PBEsol run on CsNbS3 in Amm2 finished: unit cell volume (Z = 2) = 276.3 Å³, volume per atom = 27.63 Å³
r²SCAN run on Os3Ir in Pmmn finished: conventional cell volume = 112.3 Å³, number of formula units Z = 2